First-principles data

Calculations on O₁₆V₁₃ (C2, #5) with r²SCAN yield a unit cell volume (Z = 2) of 589.9 Å³ and a volume per atom of 10.17 Å³.

Calculations on Al₂B₂N₅Y (Imm2, #44) with PET-OMat-S (machine-learned potential) yield a unit cell volume of 192.1 Å³ and a number of formula units Z of 2.

Calculations on AlLa₂LuO₆ (P4/mmm, #123) with r²SCAN yield a unit cell volume (10 atoms) of 130.3 Å³.

Calculations on ordered Ge₀.₅Si₀.₅C (P-6m2, #187) with PBE+D3(BJ) yield a unit cell volume (4 atoms) of 57.88 Å³ and a volume per atom of 14.47 Å³.

Calculations on As₃AuIn₄Sb₂ (Imm2, #44) with HSE yield a unit cell volume (20 atoms) of 599.5 Å³.

With PBE+D3(BJ), we obtain for TaReSn2S8 (Pmm2) a unit cell volume (12 atoms) of 244.8 Å³ and a volume per atom of 20.40 Å³.

Calculations on CdHg₅S₆ (P1, #1) with GGA-PBEsol yield a unit cell volume (12 atoms) of 275.9 Å³.

With PET-OMAD-S (machine-learned potential), we obtain for InAlPSb (P-4m2) a unit cell volume (8 atoms) of 215.4 Å³.

Calculations on MnRuSn₄ (I422, #97) with HSE yield a unit cell volume of 241.3 Å³ and a number of formula units Z of 2.

With r²SCAN+rVV10, we obtain for LiNa₂Se₄Ta (P-42m, #111) a unit cell volume of 309.0 Å³ and a number of atoms in the cell of 8.

With r²SCAN, we obtain for Rh5Ge7 (I4mm) a unit cell volume of 388.8 Å³, a number of formula units Z of 2 and a volume per atom of 16.20 Å³.

Calculations on MgSO₄ (magnesium sulfate) (P3₁21, #152) with GGA-PBE yield a unit cell volume of 271.4 Å³, a number of formula units Z of 3 and a volume per atom of 15.08 Å³.

With r²SCAN, we obtain for Mg₃Sb (Pm-3m, #221) a unit cell volume (Z = 1) of 89.80 Å³.

Calculations on Ba₃HfO₅ (I4/mcm, #140) with DFT-LDA (remark: doubtful) yield a unit cell volume of 625.7 Å³, a number of formula units Z of 4 and a volume per atom of 17.38 Å³.

Calculations on Ca₄GeSi₃Sr₄ (I4mm, #107) with GGA-PBEsol yield a unit cell volume of 727.4 Å³ and a number of formula units Z of 2.

With r²SCAN+rVV10, we obtain for C₁₂H₁₂B₂N₄ (P2₁/c, #14) a unit cell volume of 545.4 Å³ and a number of formula units Z of 2.